r²SCAN run on barium perchlorate (space group C2/m) finished: total spin moment = 0.00 μB per formula unit
PBE+U run on Gd2Fe15Ga2C3 (space group R-3m) (remark: another spin order may be lower) finished: net magnetic moment = 15.75 μB/formula unit
r²SCAN run on CoPtCu (space group Pmmn) finished: net magnetic moment = 0.00 μB/formula unit
r²SCAN run on Ba2Si3O8 (space group P21) finished: magnetic moment = 0.00 μB/formula unit
r2SCAN+U run on Mg2FeSbO6 (space group P21/m) finished: total magnetic moment = 0.00 μB/formula unit
r2SCAN+rVV10 run on ZnSnBiSb (space group R3m) finished: net magnetic moment = 0.00 μB per formula unit
r²SCAN run on TaMn4Al3 (space group P4/mmm) (remark: another spin order may be lower) finished: total spin moment = 11.16 μB/formula unit
GGA-PBEsol run on Li2FeCoO4 (space group R-3m) (remark: doubtful: the cells may be in different spin or electronic states, so their differences needn't come from the stated change) finished: net moment = 1.00 μB/formula unit